DFT results

Crystal & Symmetry & Theory & Result \\
\hline
Y2RuZn2 & I4/mmm & PET-OMat-S (machine-learned potential) & unit cell volume (10 atoms) 204.7 Å³ \\
Al$_8$Se$_5$S$_3$ & No. 156 & PET-OMat-S+D3(BJ) (machine-learned potential) & unit cell volume 372.2 Å³; number of formula units Z 1 \\
SrMn$_3$HfN$_5$ & No. 63 & r²SCAN & cell volume 513.2 Å³; number of formula units Z 4 \\
MgHgS2 & Pmc21 & HSE06 & unit cell volume 194.2 Å³; number of formula units Z 2; volume per atom 24.27 Å³ \\